Calculated properties

When Hf2Pd4Sb4Ti in I-42m is calculated with r2SCAN (remark: signs depend on the cell's orientation), the piezoelectric constant e14 is 0.01 C m⁻² and the piezoelectric constant e36 is 0.05 C m⁻².
We ran r2SCAN+rVV10 and r2SCAN on AgBi2S6Sb in R3 (remark: signs depend on the cell's orientation) and found that its piezoelectric constant e11 is -0.62 C m⁻², its piezoelectric constant e14 is -0.34 C m⁻², its piezoelectric constant e15 is 0.58 C m⁻², its piezoelectric constant e22 is 0.46 C m⁻², its piezoelectric constant e31 is 1.04 C m⁻² and its piezoelectric constant e33 is 0.72 C m⁻².
We ran r2SCAN+U and HSE06 on Mn3TiO8 in P63mc (remark: signs depend on the cell's orientation) and found that its piezoelectric constant e15 is 0.35 C m⁻², its piezoelectric constant e31 is 0.55 C m⁻² and its piezoelectric constant e33 is 0.72 C m⁻².
We ran r2SCAN+rVV10 and r2SCAN on K2S3 in Cmc21 (remark: signs depend on the cell's orientation) and found that its piezoelectric constant e15 is 0.05 C m⁻², its piezoelectric constant e24 is -0.04 C m⁻², its piezoelectric constant e31 is 0.23 C m⁻², its piezoelectric constant e32 is -0.01 C m⁻² and its piezoelectric constant e33 is 0.02 C m⁻².
When AsCdGaS in R3m is calculated with r2SCAN (remark: signs depend on the cell's orientation), the piezoelectric constant e15 is 0.03 C m⁻², the piezoelectric constant e22 is 0.00 C m⁻², the piezoelectric constant e31 is 0.05 C m⁻² and the piezoelectric constant e33 is -0.13 C m⁻².
We ran r2SCAN on Ba8Bi4O17 in P1 (remark: signs depend on the cell's orientation) and found that its piezoelectric constant e11 is -0.09 C m⁻², its piezoelectric constant e12 is 0.22 C m⁻², its piezoelectric constant e13 is 0.00 C m⁻², its piezoelectric constant e14 is -0.02 C m⁻², its piezoelectric constant e15 is 0.00 C m⁻² and its piezoelectric constant e16 is 0.02 C m⁻².
When FNZn2 in Pna2_1 is calculated with r2SCAN (remark: signs depend on the cell's orientation), the piezoelectric constant e15 is -0.11 C m⁻², the piezoelectric constant e24 is -0.10 C m⁻², the piezoelectric constant e31 is 0.35 C m⁻², the piezoelectric constant e32 is 0.33 C m⁻² and the piezoelectric constant e33 is 0.47 C m⁻².
When C3Ca3Se in P-6m2 is calculated with r2SCAN (remark: signs depend on the cell's orientation), the piezoelectric constant e22 is -0.68 C m⁻².
When SrGaSbO in P63mc is calculated with r2SCAN (remark: signs depend on the cell's orientation), the piezoelectric constant e15 is 0.41 C m⁻², the piezoelectric constant e31 is 0.11 C m⁻² and the piezoelectric constant e33 is 0.27 C m⁻².
We ran r2SCAN+rVV10 and r2SCAN on In4S4Si in Cc (remark: signs depend on the cell's orientation) and found that its piezoelectric constant e11 is -0.36 C m⁻², its piezoelectric constant e12 is 0.04 C m⁻², its piezoelectric constant e13 is 0.05 C m⁻², its piezoelectric constant e15 is -0.40 C m⁻², its piezoelectric constant e24 is -0.25 C m⁻² and its piezoelectric constant e26 is -0.06 C m⁻².
We ran r2SCAN on Cu2F2SSeSr2 in P4mm (remark: signs depend on the cell's orientation) and found that its piezoelectric constant e15 is 0.13 C m⁻², its piezoelectric constant e31 is 0.12 C m⁻² and its piezoelectric constant e33 is 0.08 C m⁻².
We ran r2SCAN+rVV10 and r2SCAN on InSSb in Cm (remark: signs depend on the cell's orientation) and found that its piezoelectric constant e31 is -0.14 C m⁻², its piezoelectric constant e32 is -0.53 C m⁻², its piezoelectric constant e33 is -0.74 C m⁻² and its piezoelectric constant e35 is -0.15 C m⁻².
We ran r2SCAN on Ag3F7Pt in Cm (remark: signs depend on the cell's orientation) and found that its piezoelectric constant e31 is -0.24 C m⁻², its piezoelectric constant e32 is 0.03 C m⁻², its piezoelectric constant e33 is -0.32 C m⁻² and its piezoelectric constant e35 is 0.12 C m⁻².
When Ag2AsPSe4 in P1 is calculated with r2SCAN+rVV10 and r2SCAN (remark: signs depend on the cell's orientation), the piezoelectric constant e11 is -0.23 C m⁻², the piezoelectric constant e12 is -0.04 C m⁻², the piezoelectric constant e13 is -0.07 C m⁻², the piezoelectric constant e14 is 0.01 C m⁻², the piezoelectric constant e15 is 0.01 C m⁻² and the piezoelectric constant e16 is 0.01 C m⁻².
When K3NbO8 in I-42m is calculated with r2SCAN (remark: signs depend on the cell's orientation), the piezoelectric constant e14 is -0.14 C m⁻² and the piezoelectric constant e36 is -0.71 C m⁻².